Simulation summary

When RbCaPu2Cl8 in P2/m, no. 10 is calculated with r²SCAN+rVV10, the E above hull is 88 meV/atom, the atomisation energy per atom is 4.22 eV atom⁻¹, the electronic density of states at the Fermi level N(EF) is 0.44 per eV per atom, the band-structure Sommerfeld coefficient γ_band is 12.5 mJ/(mol K²), the mass density is 4.02 g/cm³ and the ΔHf (incl. SOC) is -2.434 eV atom⁻¹.

We ran r2SCAN on cubic Laves phase SrIr2 and found that its S_vib(50 K) is 20.1 J/(mol K), its S_vib(100 K) is 53.7 J/(mol K), its S_vib(200 K) is 99.3 J/(mol K), its S_vib(298 K) is 128.1 J/(mol K), its S_vib(600 K) is 179.7 J/(mol K) and its S_vib(1000 K) is 217.8 J/(mol K).